Calculated properties

Compound & Symmetry & Functional & Remark & Result \\
\hline
KLiZnO$_{2}$ & C2/m & HSE06 hybrid DFT & - & unit cell volume 257.4 Å³; number of atoms in the cell 20 \\
FeCo$_{2}$Ni$_{3}$ & C2/m & EAM (force field) & - & unit cell volume 133.0 Å³; number of formula units Z 2 \\
Hf$_{2}$RuCu & Fm-3m & DFT (PBEsol) & - & unit cell volume 264.7 Å³; number of formula units Z 4 \\
Co2P & Fm-3m & r2SCAN+rVV10 & - & unit cell volume (12 atoms) 132.2 Å³; volume per atom 11.02 Å³ \\
zinc blende SiGe & F-43m & MACE-MPA-0 (machine-learned potential) & - & unit cell volume 173.6 Å³; number of formula units Z 4 \\
CsAsF$_{4}$ & C2 & DFT-LDA & doubtful: it relaxed to a cell whose proportions differ from the given one's by over 8% & unit cell volume (Z = 2) 225.9 Å³; volume per atom 18.82 Å³ \\
Ti$_{3}$MoZn$_{2}$ & Cmmm & DFT (PBEsol) & - & unit cell volume 181.1 Å³; number of formula units Z 2 \\
K$_{2}$HgBr$_{2}$Cl$_{2}$ & Pbam & r2SCAN+rVV10 & - & unit cell volume (Z = 2) 422.1 Å³ \\